Simulation summary

the CoZrSi (010) surface in No. 62 (3.8 Å film) was studied in PBEsol+DMFT, where its Sommerfeld constant equals 9.237 mJ/(mol K²).

Within r²SCAN+rVV10, a-Al2O3–TiO2–Ta2O5 (72.6 mol% Al2O3, 23 mol% TiO2, 4.4 mol% Ta2O5) (remark: a learned potential made the glass) is found to have a vibrational entropy (300 K) of 1.66 k_B per atom and an E_ZPE of 87.7 meV/atom.

Within PBEsol+DMFT, CoCr3 in No. 223 is found to have a Sommerfeld constant of 26.868 mJ/(mol K²).

Within r2SCAN meta-GGA, Cu4RhZr5 in No. 123 is found to have an E above hull of 59 meV/atom, a cohesive energy per atom of 5.20 eV/atom, a DOS(EF) of 0.67 per eV per atom, a γ_band of 15.8 mJ/(mol K²) and a density of 7.76 g cm⁻³.

Within r2SCAN meta-GGA, Ga9Rh2Ba in No. 191 is found to have an E above hull of 17 meV/atom, a cohesive energy per atom of 3.69 eV/atom, a DOS(EF) of 0.15 per eV per atom, a γ_band of 4.1 mJ/(mol K²) and a density of 7.10 g cm⁻³.

HgMg in No. 221 was studied in r2SCAN meta-GGA, where its E above hull equals 0.0 meV/atom, its cohesive energy per atom equals 1.31 eV/atom, its DOS(EF) equals 0.31 per eV per atom, its γ_band equals 1.46 mJ/(mol K²), its density equals 9.09 g cm⁻³ and its formation energy per atom including spin-orbit coupling equals -0.279 eV/atom. Measurements on HgMg (Pm-3m) find a formation enthalpy of -56.3 kJ/mol for HgMg (298 K, Knudsen effusion mass spectrometry).

Within r2SCAN meta-GGA, BaPF in No. 63 is found to have an E above hull of 25 meV/atom, a cohesive energy per atom of 4.67 eV/atom, a DOS(EF) of 0.20 per eV per atom, a γ_band of 1.38 mJ/(mol K²) and a density of 4.62 g cm⁻³.

Y3NiHg2In3 in P-62m was studied in r2SCAN meta-GGA, where its E above hull equals 0.0 meV/atom, its cohesive energy per atom equals 3.40 eV/atom, its DOS(EF) equals 0.41 per eV per atom, its γ_band equals 8.73 mJ/(mol K²), its density equals 8.65 g cm⁻³ and its formation energy per atom including spin-orbit coupling equals -0.651 eV/atom.

Within r²SCAN+rVV10, harmonic, at constant volume, TaTe4 in No. 130 is found to have a harmonic vibrational heat capacity at 298 K calculated with r2SCAN of 121.0 J/(mol K).

Ni4Co2Sc in No. 139 was studied in r2SCAN meta-GGA, where its E above hull equals 76 meV/atom, its cohesive energy per atom equals 4.75 eV/atom, its DOS(EF) equals 1.11 per eV per atom, its γ_band equals 18.41 mJ/(mol K²) and its density equals 7.82 g cm⁻³.

Within r2SCAN meta-GGA, Heusler InAg2Sc is found to have an E above hull of 0.0 meV/atom, a cohesive energy per atom of 3.38 eV/atom, a DOS(EF) of 0.38 per eV per atom, a γ_band of 3.56 mJ/(mol K²) and a density of 8.15 g cm⁻³.

Within PBEsol, harmonic, at constant volume, ThFe2B2 in Fddd is found to have a PBEsol harmonic phonon heat capacity CV at 298 K of 97.5 J/(mol K).

Within r2SCAN meta-GGA, Hf8C4N3 in No. 12 is found to have an E above hull of 0.0 meV/atom, a cohesive energy per atom of 7.80 eV/atom, a DOS(EF) of 0.21 per eV per atom, a γ_band of 7.5 mJ/(mol K²), a density of 13.05 g cm⁻³ and a formation energy per atom including spin-orbit coupling of -1.414 eV/atom.

Within r²SCAN, harmonic, at constant volume, Zn4CuCa in No. 187 (element: Zn) is found to have a harmonic vibrational heat capacity at 298 K calculated with r2SCAN of 143.4 J/(mol K).

Within r²SCAN+U, Na3Mn4F12 in Im-3 is found to have an E above hull of 15 meV/atom, a DOS(EF) of 0.18 per eV per atom, a γ_band of 8.0 mJ/(mol K²) and a density of 3.41 g cm⁻³.

amorphous Si78Al22 oxynitride with 55% N was studied in r²SCAN+rVV10 (remark: a learned potential made the glass), where its vibrational entropy (300 K) equals 1.37 k_B per atom and its E_ZPE equals 106 meV/atom.